Calculated properties

| Formula | Case | Functional | Conductivity mass at 300 K (a) [m_e] | Conductivity mass at 300 K (b) [m_e] | Conductivity mass at 300 K (c) [m_e] |
|---|---|---|---|---|---|
| orthorhombic MgSiN₂ | electrons in the conduction band | PBEsol on HSE06 bands | 0.38 | 0.36 | 0.38 |